* Pb3PdCa3Li2 [P-6m2, hexagonal]: DFT (r2SCAN) total spin moment per formula unit 0.00 μB